First-principles data

Within Boltzmann equation in r²SCAN+rVV10, Pb4MgSe5 in I4 (temperature: 300) is found to have a mean width of the phonons, as a share of their frequency, at 300 K by the Boltzmann equation in r2SCAN of 8.77 %.
Within r²SCAN, SrAlSiN3 in P21 (at 600 K) is found to have a frequency below which heat is carried (50%) of 68 cm-1 and a frequency below which heat is carried (90%) of 386 cm-1.
Within DD-RSH-CAM, BaGeSi3O9 in P-6c2 is found to have a computed band gap by DD-RSH-CAM of 8.49 eV.
Sc8NiCu2 in C2/m was studied in r²SCAN, where its elastic constant (C46) equals 1.3 GPa.